Simulation summary

crystal & space group & theory & result \\
\hline
Ba2CoPtO6 & Amm2, No. 38 & r²SCAN+U & cell volume 554.0 Å³; number of formula units Z 4 \\
V2NbN3 & P-6, No. 174 & rSCAN & unit cell volume 60.28 Å³; number of formula units Z 1 \\